Calculated properties

Bi4HfTi4 (space group I4/m) | r²SCAN | DOS at E_F with SOC 0.54 per eV per atom
Pd2PtZn9 (space group P-1) | r²SCAN | DOS at E_F with SOC 0.21 per eV per atom
As3NSn2Zn2 (space group C2) | r²SCAN | DOS at E_F with SOC 0.00 per eV per atom
GaMgPt2 (space group I4/mmm) | r²SCAN | DOS at E_F with SOC 0.21 per eV per atom
Y2Au3Ga6 (space group P-62m) | r²SCAN | DOS at E_F with SOC 0.37 per eV per atom
Sc5Tl6 (space group Immm) | r²SCAN | DOS at E_F with SOC 0.53 per eV per atom
Hf8MnNi2 (space group C2/m) | r²SCAN | DOS at E_F with SOC 0.38 per eV per atom | cohesive energy per atom with spin-orbit coupling (SOC) 5.63 eV per atom
Po3Tl2 (space group C2/c) | r²SCAN+rVV10 | DOS at E_F with SOC 0.02 per eV per atom